Simulation summary

* CaNiCuSi (P6_3mc): MGGAC DOS within ~0.2 eV of EF 0.380 states/eV per atom
* Ca2NiPd (Fm-3m), on the lattice of Ca2PtPd: HSEsol (remark: doubtful: the cells may be in different spin or electronic states, so their differences needn't come from the stated change) DOS within ~0.2 eV of EF 0.298 states/eV per atom
* SrPbBi2 (P4/mmm): WC DOS within ~0.2 eV of EF 0.600 states/eV per atom, average vF 6.750 10⁵ m/s
* Ta5Mo (P4/mmm): r2SCAN DOS within ~0.2 eV of EF 1.110 states/eV per atom
* ordered Rb0.5K0.5Co2Te2 (C2/m), spin-paired calculation: PBEsol DOS within ~0.2 eV of EF 1.045 states/eV per atom, energy difference ΔE relative to the calculation started from ferromagnetic (FM) order 9.31 meV per Co atom
* fcc elemental silver: HSE12s DOS within ~0.2 eV of EF 0.234 states/eV per atom, average vF 16.18 10⁵ m/s
* Mo4BSi (101) surface (P4/mcc), 3.7 Å thin film: r2SCAN DOS within ~0.2 eV of EF 0.552 states/eV per atom
* PtSSe (P-3m1): HSE06+D3(BJ) (remark: doubtful: it relaxed to a cell whose proportions differ from the given one's by over 8%) DOS within ~0.2 eV of EF 0.062 states/eV per atom
* MgLa2NiIn (P4/mmm), [110], [001] shear strain component = +1.5%: LDA DOS within ~0.2 eV of EF 0.814 states/eV per atom
* Cr5W4 (P-3m1): r2SCAN DOS within ~0.2 eV of EF 0.578 states/eV per atom
* TiFe2Zn (P4/mmm): HSE06 (remark: doubtful) DOS within ~0.2 eV of EF 0.384 states/eV per atom, spin polarisation in the vicinity of the Fermi level -35.53 %, max. atomic spin moment ms 2.722 Bohr magnetons
* PdCd (Pnma): PBEsol DOS within ~0.2 eV of EF 0.395 states/eV per atom
* FeCo7 (P4/mmm): rMS-RPBEl DOS within ~0.2 eV of EF 0.581 states/eV per atom, spin polarisation in the vicinity of the Fermi level -55.15 %, max. atomic spin moment ms 2.766 Bohr magnetons
* TiNbSb (I4/mmm): WC DOS within ~0.2 eV of EF 0.729 states/eV per atom
* YSc3Pd4 (P4/mmm): AM05 DOS within ~0.2 eV of EF 0.690 states/eV per atom
* Co2Fe2Ni3 (Cm): BEEF-vdW DOS within ~0.2 eV of EF 1.032 states/eV per atom, spin polarisation in the vicinity of the Fermi level -72.08 %, max. atomic spin moment ms 2.666 Bohr magnetons
* CrAl (I4_1/amd): r2SCAN DOS within ~0.2 eV of EF 0.444 states/eV per atom, spin polarisation in the vicinity of the Fermi level -33.89 %, max. atomic spin moment ms 3.381 Bohr magnetons
* CrPdAs (Pnma), (010) surface, 3.8 Å film: r2SCAN DOS within ~0.2 eV of EF 0.549 states/eV per atom, spin polarisation in the vicinity of the Fermi level 19.98 %, max. atomic spin moment ms 3.674 Bohr magnetons
* VCr (010) surface (Cmmm), 4.1 Å thin film: r2SCAN DOS within ~0.2 eV of EF 1.550 states/eV per atom
* ordered In0.5Al0.5P0.25Sb0.75 (R3m), -3% equibiaxial strain in (0001), other strain components zero: PBEsol DOS within ~0.2 eV of EF 0.090 states/eV per atom, energy relative to the unstrained structure 21.36 meV/atom, mean in-plane stress (negative in compression) -4.095 GPa
* FeP2 (iron diphosphide) (I4/mcm): r2SCAN DOS within ~0.2 eV of EF 0.470 states/eV per atom
* ordered CaZn0.5Cd1.5GaAl (C2): WC DOS within ~0.2 eV of EF 0.322 states/eV per atom
* rock-salt indium monoselenide (Fm-3m): PBEsol+SOC DOS within ~0.2 eV of EF 0.486 states/eV per atom, average vF 8.719 10⁵ m/s
* Sc4RhPd2Ag (R-3m): optB88-vdW DOS within ~0.2 eV of EF 0.638 states/eV per atom
* Co6BSn2 (P-62m): vdW-DF-cx DOS within ~0.2 eV of EF 1.320 states/eV per atom, spin polarisation in the vicinity of the Fermi level -61.99 %, max. atomic spin moment ms 1.064 Bohr magnetons
* VAu5As (P4/mmm): HSE06 (remark: not the ground state) DOS within ~0.2 eV of EF 0.370 states/eV per atom, spin polarisation in the vicinity of the Fermi level 14.37 %, max. atomic spin moment ms 2.643 Bohr magnetons
* MoNiAl2 (Fm-3m): HSE06 DOS within ~0.2 eV of EF 0.656 states/eV per atom, average vF 5.407 10⁵ m/s
* Hf4ZrRh (P4/mmm): r2SCAN DOS within ~0.2 eV of EF 0.952 states/eV per atom
* LaAuZn2Sn (I4mm): HISS DOS within ~0.2 eV of EF 0.338 states/eV per atom
* ordered In0.8Ga0.2As0.2Sb0.8 (R3m): optB86b-vdW DOS within ~0.2 eV of EF 0.054 states/eV per atom
* Hf2NiSi2 (Immm), on the lattice of Hf2PdSi2: r2SCAN+rVV10 DOS within ~0.2 eV of EF 0.655 states/eV per atom
* Ta5W3 (P4/mmm): LDA DOS within ~0.2 eV of EF 0.932 states/eV per atom